Simulation summary

PuIn2 (Fd-3m) / LDA (remark: another spin order may be lower) / magnetic moment 5.75 μB/formula unit
As1 Ca2 O6 V1 (Cmc2_1) / PBE+U / total magnetic moment 0.00 μB/formula unit
Mn1 Pd7 (Fm-3m) / HSE06 (remark: not the ground state) / total magnetic moment per formula unit 6.88 μB
C2 Eu1 Mg1 O6 (R-3c) / r2SCAN (remark: the magnetic order is undecided) / total magnetization per formula unit 7.0 Bohr magnetons
C1 Lu1 Mn2 Si2 (P4/mmm) / r2SCAN / magnetic moment 0.00 μB/formula unit
hexagonal hafnium diboride / r2SCAN / magnetic moment 0.00 μB/formula unit
NiCoIn (P63/mmc) / PBE (remark: another spin order may be lower) / total magnetic moment 0.93 μB/formula unit
Al1 Au1 C2 Mn6 (P4/mmm) / r2SCAN (remark: another spin order may be lower) / magnetic moment per formula unit 19.96 μB
PtCu (P63/mmc) / r2SCAN / net magnetic moment 0.00 μB per formula unit
willemite-II trisilicon tetranitride / r2SCAN / net moment per formula unit 0.00 μB
Al2 C35 O1 Si34 (Pmm2) / r2SCAN / total spin moment 0.00 μB/formula unit
Cr2 Li3 Mn1 Se6 (C2/m) / r2SCAN / total magnetization per formula unit 10.00 Bohr magnetons
CrPdAu2 (P4/mmm) / PBEsol (remark: other calculations of this phase find no net moment) / total magnetic moment per formula unit 4.11 μB
Fe1 Rh1 Si2 (P2_1) / r2SCAN / net magnetic moment 0.00 μB per formula unit
La1 N1 S1 Zn1 (R3m) / HSE06 / magnetic moment per formula unit 0.00 μB
manganese(II) metasilicate clinopyroxene / r²SCAN+U / total magnetization per formula unit 0.00 Bohr magnetons